Computed values

* cubic Cs₂Po (space group Fm3̄m, No. 225): r2SCAN+rVV10 rms atomic displacement of cesium per Cartesian direction at 0 K 0.056 Å, rms atomic displacement of polonium per Cartesian direction at 0 K 0.047 Å
* rhombohedral Sr₃ScIrO₆ (space group R3̄c, No. 167): DFT (r2SCAN) rms atomic displacement of strontium per Cartesian direction at 0 K 0.038 Å, rms atomic displacement of scandium per Cartesian direction at 0 K 0.039 Å, rms atomic displacement of iridium per Cartesian direction at 0 K 0.025 Å, rms atomic displacement of oxygen per Cartesian direction at 0 K 0.056 Å
* Tm(SeO3)F (space group P21/c): DFT (r2SCAN) rms atomic displacement of thulium per Cartesian direction at 0 K 0.031 Å, rms atomic displacement of selenium per Cartesian direction at 0 K 0.036 Å, rms atomic displacement of oxygen per Cartesian direction at 0 K 0.059 Å, rms atomic displacement of fluorine per Cartesian direction at 0 K 0.061 Å
* monoclinic ZnSeO₃·H₂O (space group P2₁/c, No. 14): r2SCAN+rVV10 rms atomic displacement of zinc per Cartesian direction at 0 K 0.046 Å, rms atomic displacement of hydrogen per Cartesian direction at 0 K 0.142 Å, rms atomic displacement of selenium per Cartesian direction at 0 K 0.040 Å, rms atomic displacement of oxygen per Cartesian direction at 0 K 0.064 Å